We ran DFT-r2SCAN on FeCo4Ga5 (P4/mmm) and found that its volume of the conventional unit cell is 119.0 Å³, its number of atoms in the cell is 10 and its volume per atom is 11.90 Å³.